Computed values

Q: What does Boltzmann equation in PET-OMat, on a structure that the potential relaxed and DFT didn't give for Fe<sub>4</sub>B<sub>6</sub>O<sub>13</sub> in #217 (temperature: 300, grain: 20)?
A: The mean lattice thermal conductivity in grains of 20 nm at 300 K by the Boltzmann equation in a learned potential is 4.39 W/(m K).

Task: estimate the r2SCAN meta-GGA result for Pd<sub>4</sub>AgAu<sub>4</sub> in #139.
Answer: states at Fermi level with spin-orbit coupling 0.47 per eV per atom